* C₁₀H₁₀O₆ in P1̄, No. 2: r²SCAN+rVV10 shortest H–O bond length 1.02 angstrom, shortest C–H bond length 1.08 angstrom, shortest C–O bond length 1.23 angstrom